Computed values

- Ir2V5Ta [P-4m2, No. 115]: r2SCAN meta-GGA states at Fermi level with spin-orbit coupling 0.47 per eV per atom, cohesive energy with spin-orbit coupling 5.97 eV/atom
- Zn4Pd3MgLa2 [P-4m2, No. 115]: r2SCAN meta-GGA permittivity at 633 nm (ε1) -8.3, permittivity at 633 nm (ε2) 12
- CdZn4SeTe4 [Imm2], (100) surface, 8.6 Å film: HSEsol surface electron affinity 3.42 eV
- Pt6Cu5Sn [Immm]: r2SCAN meta-GGA states at Fermi level with spin-orbit coupling 0.42 per eV per atom